Sr2YAlTe5 (space group Cmc2_1), magnesium-on-aluminum substitution; HSE06 (remark: further charges may be stable); (+/-) thermodynamic transition level above the valence band edge: 0.19 eV; (+/-) thermodynamic transition level below the conduction band edge: 1.57 eV
CsO(011) (Immm) on a Si(110) (Fd-3m) substrate; r²SCAN+rVV10 with HSE06 band edges; VBO (CsO − Si): -0.139 eV; CBO (CsO − Si): 1.97 eV